Formula & Symmetry & Method & Result \\
\hline
monoclinic As1 B4 N2 P1 & Pm & GGA-PBEsol & cell volume 71.68 Å³; number of formula units Z 1 \\
rhombohedral C3H12GaN & R3m & rev-vdW-DF2 & cell volume (hexagonal axes, 51 atoms) 481.9 Å³ \\
monoclinic Os1 P1 Sb1 & P2_1/c & HSE & unit cell volume 212.2 Å³; number of formula units Z 4 \\
cubic Co4 Cu1 Ta1 & F-43m & HSE & unit cell volume (24 atoms) 303.4 Å³ \\
TiB & Pnma & MACE-MPA-0 (machine-learned potential) & cell volume 83.81 Å³; number of atoms in the cell 8; volume per atom 10.48 Å³ \\
Zr3MoN4 & P-6m2 & r²SCAN & unit cell volume (8 atoms) 91.91 Å³; volume per atom 11.49 Å³ \\
triclinic Al1 Cs1 Ge2 S6 & P1 & GGA-PBE & cell volume 267.8 Å³; number of atoms in the cell 10 \\
orthorhombic Cl2 Fe2 O1 & Fddd & PBE+U & conventional cell volume 710.8 Å³; number of atoms in the cell 40 \\
orthorhombic B1 Co1 Fe1 & Fmmm & MACE-MPA-0 (machine-learned potential) & volume of the unit cell 212.7 Å³; number of formula units Z 8 \\
rhombohedral As1 Cl6 Na2 Rb1 & R-3 & GGA-PBEsol & cell volume (hexagonal axes) 901.5 Å³; number of formula units Z 3 \\
triclinic Cu11 Nb6 O26 & P-1 & r2SCAN+U & conventional cell volume 513.4 Å³; number of formula units Z 1 \\
rhombohedral N3 Ta2 V1 & R32 & LDA & unit cell volume (hexagonal axes, 18 atoms) 176.1 Å³ \\